Calculated properties

[HSE06+D3] cubic niobium mononitride: cell volume (8 atoms) = 81.52 Å³
[GGA-PBEsol] Lu2LaO4 (Cmcm, No. 63): cell volume = 386.6 Å³, number of formula units Z = 4
[r2SCAN meta-GGA] spinel CdEr2S4: cell volume = 1388 Å³, number of atoms in the cell = 56
[r2SCAN+rVV10] InCuGe2P4 (I-42m, No. 121): cell volume = 327.0 Å³, number of atoms in the cell = 16, volume per atom = 20.44 Å³
[r2SCAN meta-GGA] AuSb (Fm-3m): cell volume (Z = 4) = 185.2 Å³
[DFT-LDA] GaInSeTe (P4_2/mcm, No. 132): cell volume = 414.6 Å³, number of formula units Z = 4, volume per atom = 25.91 Å³
[PET-MAD-S 1.6+D3(BJ) (machine-learned potential)] caesium cadmium bromide (P6_3/mmc, No. 194): cell volume = 338.4 Å³, number of formula units Z = 2
[r2SCAN meta-GGA] AlNi4Sr2Ge3 (P-4m2, No. 115): cell volume = 172.8 Å³, number of formula units Z = 1
[DFT-LDA] ZnMgO2 (Pmc2_1, No. 26): cell volume = 90.81 Å³, number of atoms in the cell = 8, volume per atom = 11.35 Å³
[r2SCAN meta-GGA] Pt2RhCoLa8 (P2/m, No. 10): cell volume (12 atoms) = 388.4 Å³, volume per atom = 32.37 Å³
[r2SCAN meta-GGA] InHf3N (Pm-3m, No. 221): cell volume = 87.70 Å³, number of atoms in the cell = 5
[optB86b-vdW] PbSbO2I (I4mm, No. 107): cell volume (10 atoms) = 213.9 Å³
[r2SCAN+rVV10] Rb2NaAgBr6 (I4/m): cell volume = 638.6 Å³, number of formula units Z = 2
[r2SCAN meta-GGA] Nb2Ru2SbAs (Pm): cell volume (24 atoms) = 443.5 Å³
[r2SCAN meta-GGA] K4BN2Cl (Pmm2): cell volume (Z = 10) = 1924 Å³, volume per atom = 24.05 Å³
[PET-OMAD-S+D3(BJ) (machine-learned potential)] Hg5S2Te3 (I-4m2, No. 119): cell volume = 592.7 Å³, number of atoms in the cell = 20